{"compound": "Eu2F3H", "space_group": "P-62m, No. 189", "method": "DFT (r2SCAN)", "enthalpy of formation [eV atom⁻¹]": -3.22}
{"compound": "AgCLiO3", "space_group": "P1, No. 1", "system": "P1-ordered, unlike-pair fraction 67%", "method": "PBE+D3", "remark": "doubtful: it includes the strain energy of another functional's geometry", "enthalpy of formation [eV atom⁻¹]": -1.32}
{"compound": "Zr5Si3O", "space_group": "P63/mcm", "method": "DFT (r2SCAN)", "enthalpy of formation [eV atom⁻¹]": -1.39}
{"compound": "Pd4Sn", "space_group": "I4/m", "method": "DFT-PBE", "enthalpy of formation [eV atom⁻¹]": -0.40}